Within HSE, bismuth dioxide (BiO$_{2}$) (C2/c) is found to have a unit-cell volume (24 atoms) of 345.5 Å³. Within HSE, SrPdF$_{6}$ (R$\bar{3}$m) is found to have a conventional cell volume (hexagonal axes, Z = 3) of 320.3 Å³ and a volume per atom of 13.35 Å³. Al$_{2}$PAs (R3m) was studied in r²SCAN+D4, where its volume of the unit cell (hexagonal axes) equals 257.2 Å³ and its number of atoms in the cell equals 12. Within r²SCAN+D3(BJ), Ta2MoS5Se (Cm) is found to have a volume of the unit cell (Z = 2) of 346.1 Å³ and a volume per atom of 19.23 Å³. Within r²SCAN+SOC, Ba$_{2}$Pt (R$\bar{3}$m) is found to have a unit cell volume (hexagonal axes, Z = 3) of 412.9 Å³. GaAl$_{2}$P$_{3}$ (Immm) was studied in r²SCAN, where its unit cell volume (Z = 2) equals 196.3 Å³. Within r²SCAN, Ni$_{2}$Be$_{2}$P (I4mm) is found to have a unit cell volume (10 atoms) of 96.40 Å³. TiAl$_{7}$ (P2/m) was studied in TPSS, where its volume of the unit cell (Z = 1) equals 128.7 Å³ and its volume per atom equals 16.08 Å³. InCoS$_{2}$ (P6$_{3}$/mmc) was studied in GGA-PBEsol, where its unit cell volume equals 145.1 Å³ and its number of atoms in the cell equals 8. Mn$_{2}$NiNbO$_{6}$ (R3) was studied in GGA-PBEsol (remark: not the ground state), where its cell volume V (hexagonal axes) equals 308.6 Å³ and its number of atoms in the cell equals 30. NiAu$_{3}$ (P4/mmm) was studied in MACE-MPA-0 (machine-learned potential), where its unit cell volume equals 65.01 Å³ and its number of formula units Z equals 1. Mn3Ag4ZnO8 (C2/m) was studied in PBE+U, where its unit cell volume (32 atoms) equals 385.9 Å³. BaCaGe4O10 (P1) was studied in SevenNet-l3i5 (machine-learned potential), where its volume of the unit cell equals 201.8 Å³ and its number of formula units Z equals 1. Within GGA-PBEsol, ZrW$_{2}$HfSi$_{4}$ (Pm) is found to have a unit cell volume of 123.2 Å³ and a number of atoms in the cell of 8. Na$_{2}$Ca$_{2}$Ta$_{3}$O$_{10}$ (I4/mmm) was studied in r²SCAN, where its unit cell volume equals 443.0 Å³ and its number of formula units Z equals 2. ZrSi$_{3}$ (Pm$\bar{3}$m) was studied in HSE, where its unit-cell volume equals 62.16 Å³ and its number of atoms in the cell equals 4. Within r²SCAN, BaInF₅ (P2₁/c) is found to have a unit cell volume (Z = 8) of 908.9 Å³. ZnMnNCl (P3m1) was studied in r²SCAN+rVV10, where its unit-cell volume (8 atoms) equals 130.0 Å³. Within r²SCAN, potassium hexafluoroantimonate (KSbF$_{6}$) (R$\bar{3}$) is found to have a unit cell volume (hexagonal axes) of 439.0 Å³ and a number of atoms in the cell of 24. BeHgZnS3 (Imm2) was studied in PET-OMAD-S (machine-learned potential), where its unit cell volume equals 229.5 Å³, its number of atoms in the cell equals 12 and its volume per atom equals 19.13 Å³. lautite (CuAsS) (Pnma) was studied in r²SCAN, where its unit cell volume (12 atoms) equals 231.2 Å³. Within optB88-vdW, aluminum nitride (AlN) is found to have a unit-cell volume of 42.92 Å³, a number of atoms in the cell of 4 and a volume per atom of 10.73 Å³. Within r²SCAN+U, MnPdO$_{3}$ (R$\bar{3}$) is found to have a unit cell volume (hexagonal axes) of 319.2 Å³ and a number of atoms in the cell of 30. Hf$_{2}$Sb$_{3}$Te (P4/nmm) was studied in r²SCAN+rVV10, where its unit-cell volume equals 291.6 Å³ and its number of atoms in the cell equals 12.